First-principles data

WC run on LiCuBi2O2S2 (No. 115) finished: computed direct gap E_g,dir = 0.786 eV
LAK run on Hg3STe2 (I-4m2), (100) surface, 4.5 Å film finished: computed direct gap E_g,dir = 1.043 eV
PBE0 run on C6H4BrNO3 (P21/c), at 2 GPa finished: computed direct gap E_g,dir = 2.901 eV
optB86b-vdW run on tetragonal SrMoO4 finished: computed direct gap E_g,dir = 3.755 eV